With DFT (LDA), we obtain for Y₂Rh₃Si (R3̄m) a conventional cell volume (hexagonal axes, 18 atoms) of 296.5 Å³ and a volume per atom of 16.47 Å³. With DFT (PBEsol), we obtain for Pd₃PtSn₄ (Pm) a conventional cell volume (8 atoms) of 152.3 Å³.